{"formula": "Zr2TiNi", "sg": "P4mm", "xc": "r2SCAN", "volume [Å³ per atom]": 18}
{"formula": "Cs2CaCd2S4", "sg": "C2/m", "case": "on the lattice of Cs2CaCd2Se4", "xc": "PBEsol", "min. optical phonon freq. at Γ (imag. as negative) [cm^-1]": 27.49, "⟨ε_∞⟩": 4.577, "mean long-wavelength refractive index": 2.139}
{"formula": "Na16Ba6N", "sg": "Im-3m", "xc": "r2SCAN", "modulus of rigidity [GPa]": 4.8, "Young's modulus of elasticity [GPa]": 12.4, "Poisson's ratio σ": 0.28, "mass density [g/cm³]": 2.08, "bulk modulus B [GPa]": 9.2, "universal anisotropy factor A_U": 0.38}
{"formula": "Na4OBr2", "sg": "I4/mmm", "xc": "r2SCAN", "frequency of the highest phonon mode [cm^-1]": 449, "maximum ω_LO(Γ) [cm^-1]": 449, "average phonon frequency [cm^-1]": 167, "Debye temperature from the first moment of the phonon density of states [K]": 321, "largest frequency gap in the phonon band structure [cm^-1]": 28, "zero-point energy [meV per atom]": 31.1}
{"formula": "CsCuZrSe3", "sg": "Cmcm", "case": "neutral Zr vacancy, 36-atom cell, from the pure elements", "xc": "PBEsol", "formation energy [eV]": 6.4}
{"formula": "ZrTaGa4", "sg": "P6/mmm", "xc": "HSE12", "electronic DOS in a window of about ±0.2 eV centered on the Fermi energy [states/eV per atom]": 0.624}
{"formula": "Zn2AuInTe4", "sg": "Pc", "xc": "r²SCAN+rVV10", "mass density [g/cm³]": 6.53, "energy relative to competing phases [meV per atom]": 42, "cohesive energy (E_coh) [eV per atom]": 2.86}
{"formula": "RbTi2Br9", "sg": "P2/c", "case": "Ga-on-Ti substitution (Ga_Ti)", "xc": "r²SCAN+rVV10 with HSE06 band edges", "unpaired electron count at charge 0": 1, "unpaired electron count at charge -1": 0.00}
{"formula": "CaPdAl3", "sg": "Pnma", "xc": "r2SCAN", "C11 [GPa]": 136, "C12 [GPa]": 44.3, "C13 [GPa]": 52.3, "C22 [GPa]": 132, "C23 [GPa]": 59.3, "C33 [GPa]": 137}
{"formula": "PbMo2O5(SeO3)2", "sg": "P-1", "xc": "r²SCAN+rVV10", "C45 [GPa]": 4.8, "C46 [GPa]": -1.4, "C56 [GPa]": 2.0}
{"formula": "ScPdSn4", "sg": "I4/mcm", "xc": "r2SCAN", "nearest-neighbour Pd–Sn distance [Å]": 2.84, "nearest-neighbour Sc–Sn distance [Å]": 3.06}
{"formula": "Eu2MgZnAl6", "sg": "C222", "case": "+1.5% biaxial strain in the (100) plane", "xc": "HSE06", "remark": "doubtful", "electronic DOS in a window of about ±0.2 eV centered on the Fermi energy [states/eV per atom]": 0.210}
{"formula": "Pd9Ag2Au", "sg": "P4/mmm", "xc": "r2SCAN", "plasma frequency [eV]": 5.87, "root-mean-square Fermi velocity [×10⁵ m/s]": 4.41, "ρ·λ [×10⁻¹⁶ Ω m²]": 7.99, "minimum plasma energy ħω_p [eV]": 5.81, "ħω_p (max) [eV]": 5.90, "ρλ product along the best axis [×10⁻¹⁶ Ω m²]": 7.95}
{"formula": "Sr2NiPt3Si4", "sg": "P-4m2", "xc": "r2SCAN", "ratio of absorption cross-section to particle volume for a small sphere suspended in water at wavelengths of 400 to 700 nm [μm²/μm³]": 28, "ratio of absorption cross-section to particle volume for a small sphere suspended in water at wavelengths of 700 to 1350 nm [μm²/μm³]": 5.2}
{"formula": "Al5NP3As", "sg": "Imm2", "xc": "r2SCAN", "remark": "without LO-TO splitting", "highest-frequency Γ mode without LO–TO splitting [cm^-1]": 535}
{"formula": "CsNaAgF6", "sg": "C2", "xc": "r2SCAN", "depth of the opposite-spin VBM below the overall VBM [eV]": 0.98, "energy of the other spin channel's band edge above the conduction band minimum [eV]": 0.30}
{"formula": "P63/mmc Sr(10-11) on Ia-3 Mg3P2(110)", "xc": "r²SCAN+rVV10", "closest atomic contact across the interface [Å]": 2.90, "dipole potential step across the interface [eV]": -1.14}
{"formula": "YNi2Ge2", "sg": "I4/mmm", "xc": "r2SCAN", "average Y vibrational frequency ω_av [cm^-1]": 131, "average Ni vibrational frequency ω_av [cm^-1]": 172, "average Ge vibrational frequency ω_av [cm^-1]": 185}
{"formula": "La2ScAlS6", "sg": "P21/c", "case": "at 300 K", "xc": "r2SCAN", "lattice thermal conductivity along the a axis within a single 100 nm grain [W/(m K)]": 1.6, "lattice contribution to the thermal conductivity along b within one grain of size 100 nm [W/(m K)]": 1.7, "c-axis lattice thermal conductivity of a single 100 nm grain [W/(m K)]": 1.9}
{"formula": "Cu2SnS3", "sg": "Imm2", "xc": "BEEF-vdW", "electronic DOS in a window of about ±0.2 eV centered on the Fermi energy [states/eV per atom]": 0.083}
{"formula": "Sr2GeSe4", "sg": "Ama2", "case": "neutral missing Se atom (v_Se), site 4b at 0.25 0.08 0.81, Se-rich", "xc": "r²SCAN+rVV10", "ΔE_f without atomic relaxation [eV]": 2.54, "change in net magnetic moment [Bohr magnetons]": 0.0}
{"formula": "Be4HgTe5", "sg": "I-4m2", "xc": "r2SCAN", "electron effective mass m* [m_0]": 0.78}
{"formula": "Y2Pb", "sg": "P4/nmm", "case": "on the lattice of Y2Sb", "xc": "PBEsol", "remark": "doubtful: the average over energy may be far from the value at the Fermi level itself, and can even change the other way", "electronic DOS in a window of about ±0.2 eV centered on the Fermi energy [states/eV per atom]": 0.646}
{"formula": "Mn3FeP4", "sg": "Pm", "xc": "r2SCAN", "K_0 [GPa]": 128}